Simulation summary

We ran HSE06 on Ag2Te2Se in P-1 and found that its calculated E_g^SOC is 0.00 eV.